DFT results

AgAu7Zn8 (Pm-3m) by DFT (PBE) → unit cell volume 258.6 Å³, number of formula units Z 1, volume per atom 16.16 Å³
IrSrZn (P-6m2) by DFT (r2SCAN) → unit cell volume 68.62 Å³, number of formula units Z 1
CdK2STe2Zn (Cm) by DFT (PBEsol) → unit cell volume (14 atoms) 430.5 Å³
AlGa3N4 (Pmc2_1) by DFT-LDA → unit cell volume 174.8 Å³, number of formula units Z 2
In2SSe (P6_3mc) by PET-MAD-S 1.6+D3(BJ) (machine-learned potential) → unit cell volume (8 atoms) 222.7 Å³
CoLa2NiRh2 (C2/m) by MACE-MPA-0 (machine-learned potential) → unit cell volume 215.1 Å³, number of atoms in the cell 12
K2Nb3O9Rb (P3m1) by DFT (r2SCAN) → unit cell volume (Z = 1) 198.5 Å³
GeHg2Se4 (I-4) by HSE06+D3 → unit cell volume 356.2 Å³, number of atoms in the cell 14, volume per atom 25.44 Å³
chalcopyrite CuInSe2 (I-42d) by DFT-LDA → unit cell volume 372.8 Å³, number of atoms in the cell 16, volume per atom 23.30 Å³
Bi2GeTe4 (R3m) by rev-vdW-DF2 → unit cell volume (hexagonal axes, Z = 3) 684.1 Å³
TiSiO4 (Cmmm) by DFT (PBEsol) → unit cell volume (Z = 2) 109.4 Å³
Cl5CsMg2 (C2) by DFT (PBEsol) → unit cell volume 508.2 Å³, number of atoms in the cell 16
La3Se2S (Immm) by r2SCAN+rVV10 → unit cell volume (Z = 2) 325.7 Å³, volume per atom 27.14 Å³
VTiCN (R3m) by PET-OMat-S (machine-learned potential) → unit cell volume (hexagonal axes) 112.8 Å³, number of formula units Z 3, volume per atom 9.398 Å³
GeMo2V (P4_2/mmc) by DFT (r2SCAN) → unit cell volume 115.8 Å³, number of formula units Z 2
Pa2SnU (P4/mmm) by DFT (r2SCAN) → unit cell volume (Z = 1) 97.00 Å³, volume per atom 24.25 Å³
CuPt2Sn (I4/mmm) by DFT-LDA → unit cell volume 119.4 Å³, number of formula units Z 2, volume per atom 14.93 Å³
chalcopyrite CuGaS2 (I-42d) by PET-OMAD-S (machine-learned potential) → unit cell volume 292.3 Å³, number of formula units Z 4, volume per atom 18.27 Å³
Al2N3Sc (P3m1) by DFT (PBEsol) → unit cell volume (12 atoms) 139.8 Å³
CoPdZr4 (I422) by hybrid DFT (HSE06) → unit cell volume (12 atoms) 229.3 Å³, volume per atom 19.11 Å³
OSe2SiSr (P2_12_12_1) by DFT (r2SCAN) → unit cell volume (Z = 4) 474.4 Å³, volume per atom 23.72 Å³
MgZnGe (Pnma) by r2SCAN+rVV10 → unit cell volume (Z = 4) 209.3 Å³
CaMgN3Nb (C2) by DFT (PBEsol) → unit cell volume (24 atoms) 330.9 Å³
IN2Ra2 (C2/c) by r2SCAN+rVV10 → unit cell volume 577.8 Å³, number of atoms in the cell 20, volume per atom 28.89 Å³